Task: estimate the r2SCAN+rVV10 result for Tl₃La₂YSe₆ (space group #12).
Answer: hull distance 5 meV/atom, energy of cohesion 4.63 eV per atom, density 6.57 g/cm^3 and ΔHf (incl. SOC) -1.591 eV per atom

Q: What does r2SCAN give for Na₃GeS₃ (space group #14)?
A: The hull distance is 0.0 meV/atom, the energy of cohesion is 3.39 eV per atom and the density is 2.50 g/cm^3.